We ran DFT-r2SCAN on ullmannite-type IrSbS and found that its volume of the conventional unit cell (Z = 4) is 223.9 Å³. When V$_2$MgSe$_3$ in P$\bar{6}$m2, #187 is calculated with r2SCAN+rVV10, the unit cell volume (Z = 2) is 227.4 Å³. We ran PBE+D3(BJ) on BiTaTe4 in P2/m and found that its unit-cell volume is 181.6 Å³, its number of formula units Z is 1 and its volume per atom is 30.27 Å³. When Cd$_2$Ba$_3$Sb$_2$Te$_2$ in P$\bar{3}$m1, #164 is calculated with r2SCAN+rVV10, the unit cell volume is 334.3 Å³ and the number of atoms in the cell is 9. We ran DFT-HSE06 on cupric oxide in C2/c, #15 and found that its unit-cell volume (Z = 32) is 645.1 Å³. We ran DFT (LDA) on Ga$_2$InAs$_3$ in I$\bar{4}$m2, #119 and found that its unit-cell volume (12 atoms) is 287.5 Å³. We ran DFT-PBE on aluminum tantalate in P$\bar{4}$m2, #115 and found that its unit cell volume is 60.27 Å³ and its number of atoms in the cell is 6. We ran DFT-HSE06 on GaAg3 in Pm-3m and found that its cell volume is 69.31 Å³ and its number of atoms in the cell is 4.